Computed values

With r2SCAN+rVV10, we obtain for Ag$_{5}$Sn$_{2}$Te$_{7}$ in C2, monoclinic a worst-axis resistivity scaling figure of merit ρ$_{0}$ × λ of 69.5 ×10⁻¹⁶ Ω m².

Calculations on Sr$_{2}$Ag$_{2}$Ge in C2/c, monoclinic with r2SCAN yield a worst-axis resistivity scaling figure of merit ρ$_{0}$ × λ of 141 ×10⁻¹⁶ Ω m².

With r2SCAN, we obtain for CrCoIr$_{2}$ in Cmcm, orthorhombic a worst-axis resistivity scaling figure of merit ρ$_{0}$ × λ of 12.1 ×10⁻¹⁶ Ω m² and a transport spin polarisation of -27 %.

With r2SCAN, we obtain for Pt$_{5}$SnGe in P4/mmm, tetragonal a worst-axis resistivity scaling figure of merit ρ$_{0}$ × λ of 44.2 ×10⁻¹⁶ Ω m².

Calculations on La2PdGa8 in P4/mmm with r2SCAN yield a worst-axis resistivity scaling figure of merit ρ$_{0}$ × λ of 31.5 ×10⁻¹⁶ Ω m².

With r2SCAN, we obtain for CuAg2Zn6 in C2/c a worst-axis resistivity scaling figure of merit ρ$_{0}$ × λ of 16.0 ×10⁻¹⁶ Ω m².

Calculations on UOsB4 in Cmmm with r2SCAN yield a worst-axis resistivity scaling figure of merit ρ$_{0}$ × λ of 26.7 ×10⁻¹⁶ Ω m².

With r2SCAN, we obtain for Li$_{2}$CaLuF$_{8}$ in I-4, tetragonal a worst-axis resistivity scaling figure of merit ρ$_{0}$ × λ of 75.6 ×10⁻¹⁶ Ω m² and a transport spin polarisation of -100 %.

Calculations on LaMnFeGe$_{2}$ in I-4m2, tetragonal with r2SCAN yield a worst-axis resistivity scaling figure of merit ρ$_{0}$ × λ of 124 ×10⁻¹⁶ Ω m².

Calculations on ScZrTe4 in P2/m with r2SCAN+rVV10 yield a worst-axis resistivity scaling figure of merit ρ$_{0}$ × λ of 43.8 ×10⁻¹⁶ Ω m².

Calculations on Sc4SiAsS2 in P2/m with r2SCAN yield a worst-axis resistivity scaling figure of merit ρ$_{0}$ × λ of 22.8 ×10⁻¹⁶ Ω m².

Calculations on Ag$_{2}$Au$_{4}$Ga in Cmmm, orthorhombic with r2SCAN yield a worst-axis resistivity scaling figure of merit ρ$_{0}$ × λ of 19.8 ×10⁻¹⁶ Ω m².

Calculations on CaMnIrP2 in I-4m2 with r2SCAN yield a worst-axis resistivity scaling figure of merit ρ$_{0}$ × λ of 35.9 ×10⁻¹⁶ Ω m².

Calculations on RhPd$_{14}$Sb in Amm2, orthorhombic with r2SCAN yield a worst-axis resistivity scaling figure of merit ρ$_{0}$ × λ of 21.1 ×10⁻¹⁶ Ω m² and a transport spin polarisation of 8 %.

Calculations on Y$_{3}$Ru$_{2}$Ge$_{4}$ in C2/m, monoclinic with r2SCAN yield a worst-axis resistivity scaling figure of merit ρ$_{0}$ × λ of 44.0 ×10⁻¹⁶ Ω m².

With r2SCAN, we obtain for Mg$_{2}$MnPd$_{4}$Sb in R-3m, rhombohedral a worst-axis resistivity scaling figure of merit ρ$_{0}$ × λ of 34.8 ×10⁻¹⁶ Ω m².

With r2SCAN, we obtain for YNiRuP$_{2}$ in I-4m2, tetragonal a worst-axis resistivity scaling figure of merit ρ$_{0}$ × λ of 24.5 ×10⁻¹⁶ Ω m².

Calculations on RhPt$_{12}$Ga$_{3}$ in P4/mmm, tetragonal with r2SCAN yield a worst-axis resistivity scaling figure of merit ρ$_{0}$ × λ of 17.3 ×10⁻¹⁶ Ω m² and a transport spin polarisation of -8 %.

With r2SCAN, we obtain for LaAg$_{6}$Al$_{2}$ in P4/mmm, tetragonal a worst-axis resistivity scaling figure of merit ρ$_{0}$ × λ of 15.7 ×10⁻¹⁶ Ω m².

With r2SCAN, we obtain for VNi$_{9}$Zn$_{2}$ in P4/mmm, tetragonal a worst-axis resistivity scaling figure of merit ρ$_{0}$ × λ of 27.7 ×10⁻¹⁶ Ω m² and a transport spin polarisation of -1 %.

With r2SCAN, we obtain for La$_{5}$Al$_{2}$Sn$_{5}$ in C2/m, monoclinic a worst-axis resistivity scaling figure of merit ρ$_{0}$ × λ of 43.1 ×10⁻¹⁶ Ω m².

With r2SCAN, we obtain for Ca$_{2}$Cu$_{2}$Au in C2/m, monoclinic a worst-axis resistivity scaling figure of merit ρ$_{0}$ × λ of 23.9 ×10⁻¹⁶ Ω m².

Calculations on SrZn$_{2}$Bi$_{2}$ in I4/mmm, tetragonal with r2SCAN+rVV10 yield a worst-axis resistivity scaling figure of merit ρ$_{0}$ × λ of 152 ×10⁻¹⁶ Ω m².

With r2SCAN, we obtain for V$_{2}$Pd$_{2}$C in R-3m, rhombohedral a worst-axis resistivity scaling figure of merit ρ$_{0}$ × λ of 17.4 ×10⁻¹⁶ Ω m² and a transport spin polarisation of 2 %.

Calculations on Pd$_{5}$Au$_{6}$In in Cmmm, orthorhombic with r2SCAN yield a worst-axis resistivity scaling figure of merit ρ$_{0}$ × λ of 13.1 ×10⁻¹⁶ Ω m².

With r2SCAN, we obtain for BaRh$_{3}$P$_{2}$ in C2/m, monoclinic a worst-axis resistivity scaling figure of merit ρ$_{0}$ × λ of 54.9 ×10⁻¹⁶ Ω m².

With r2SCAN, we obtain for ErNiSn in Pnma, orthorhombic a worst-axis resistivity scaling figure of merit ρ$_{0}$ × λ of 24.9 ×10⁻¹⁶ Ω m².

With r2SCAN, we obtain for NbRhAuZn in P4mm, tetragonal a worst-axis resistivity scaling figure of merit ρ$_{0}$ × λ of 19.3 ×10⁻¹⁶ Ω m².

Calculations on NbNi2B2 in I4/mmm with r2SCAN yield a worst-axis resistivity scaling figure of merit ρ$_{0}$ × λ of 14.1 ×10⁻¹⁶ Ω m².

Calculations on BaPt$_{3}$In$_{4}$ in P4/mmm, tetragonal with r2SCAN yield a worst-axis resistivity scaling figure of merit ρ$_{0}$ × λ of 22.0 ×10⁻¹⁶ Ω m².

With r2SCAN, we obtain for Fe5Co4 in I4/mmm a worst-axis resistivity scaling figure of merit ρ$_{0}$ × λ of 9.88 ×10⁻¹⁶ Ω m² and a transport spin polarisation of 73 %.

Calculations on Ba$_{2}$SrCa in Pmmm, orthorhombic with r2SCAN yield a worst-axis resistivity scaling figure of merit ρ$_{0}$ × λ of 51.8 ×10⁻¹⁶ Ω m² and a transport spin polarisation of 6 %.